DFT results

[GGA-PBEsol] orthorhombic O3W in Pbcn, no. 60, -2% biaxial strain parallel to (001) (remark: doubtful): effective mass of electrons = 0.37 m_e; vs experiment: unstrained O3W (P21/c): electron mass = 0.9 m_e (298 K, approximate value)
[r²SCAN] monoclinic K3O6Rb2Ru in C2/m, no. 12: effective mass of electrons = 7.30 m_e
[r2SCAN+D3(BJ)] stibnite S3Sb2 in Pnma, no. 62, 2D sheet, layer count 2: effective mass of electrons = 0.26 m_e
[r²SCAN] rhombohedral Cd2S4Se3Zn5 in R3m, no. 160: effective mass of electrons = 0.15 m_e